First-principles data

MnO(OH) [Pnma] / r2SCAN+U / per-atom electron population of the occupied Mn(3d) states: 4.9 / centre of gravity of the occupied Mn 3d states with respect to the top of the valence band: -3.60 eV / per-atom electron population of the occupied O(2p) states: 5.1 / centre of gravity of the occupied O 2p states with respect to the top of the valence band: -3.88 eV / per-atom electron population of the occupied H(1s) states: 0.3 / centre of gravity of the occupied H 1s states with respect to the top of the valence band: -7.25 eV